Ba2As3P3 (space group Cm) was studied in DFT (PBEsol), where its unit cell volume (16 atoms) equals 407.7 Å³ and its volume per atom equals 25.48 Å³.